{"formula": "hexagonal Ca₂Mg₃Ir (101̄0) surface", "sg": "P6₃/mmc", "case": "10.2 Å thick", "xc": "vdW-DF-cx", "WF [eV]": 2.04}
{"formula": "RuIr₃Co", "case": "(001) surface slab, ~10 Å thick, indexed on the ordered crystal's axes, outermost Ir replaced by Cu", "xc": "PBEsol", "WF [eV]": 4.80}
{"formula": "NbW2", "sg": "Cmmm", "case": "(100) surface, 9.6 Å film", "xc": "HSE06", "WF [eV]": 4.21}
{"formula": "tetragonal U₂Co₂In (100) surface", "sg": "P4/mbm", "case": "top layer U, then Co", "xc": "r2SCAN", "WF [eV]": 2.99}
{"formula": "PrPaC2", "sg": "R-3m", "case": "(01-18) surface", "xc": "r2SCAN", "WF [eV]": 2.24}
{"formula": "Sc5Ge3", "sg": "P63/mcm", "case": "(11-22) surface", "xc": "r2SCAN", "WF [eV]": 3.52}
{"formula": "hexagonal GdZnGa (101̄0) surface", "sg": "P6₃/mmc", "case": "top layer ZnGa, then 2 Gd", "xc": "r2SCAN", "WF [eV]": 4.70}
{"formula": "Tb2CoGa8", "sg": "P4/mmm", "case": "(100) surface, ending in 5 Ga over Tb2CoGa3", "xc": "r2SCAN", "WF [eV]": 4.56}
{"formula": "trigonal La₆Co₂Pd (112̄0) surface", "sg": "P3̄1m", "case": "3.5 Å thick", "xc": "r2SCAN", "WF [eV]": 2.73}
{"formula": "Gd5Au2Sb", "sg": "I4/mcm", "case": "(110) surface, ending in Gd2Sb2 over 2 Gd", "xc": "r2SCAN", "WF [eV]": 3.27}
{"formula": "MoPd2", "sg": "R-3m", "case": "(0001) surface, 20.2 Å film", "xc": "MS-B86bl", "WF [eV]": 4.01}
{"formula": "tetragonal FeCo₃ (001) surface", "sg": "P4/mmm", "case": "top layer Co, then Co and Fe", "xc": "r2SCAN", "WF [eV]": 4.01}
{"formula": "Heusler Co₂FeSi (110) surface", "xc": "r2SCAN", "WF [eV]": 4.87}
{"formula": "orthorhombic Fe₅Ga₃ (221) surface", "sg": "Cmmm", "case": "top layer Fe₅Ga₃, then Fe₅Ga₃", "xc": "r2SCAN", "WF [eV]": 4.65}
{"formula": "tetragonal La₂Pd₄P₃ (100) surface", "sg": "I4̄m2", "case": "8.3 Å thick", "xc": "r2SCAN+SOC", "WF [eV]": 3.93}
{"formula": "tetragonal NdMnGeH (001) surface", "sg": "P4/nmm", "case": "top layer half a layer of H, then Nd", "xc": "r2SCAN", "WF [eV]": 3.39}